Ag2SiAs2 (I-42d) by r²SCAN → energy spacing of the two uppermost valence bands 0.94 eV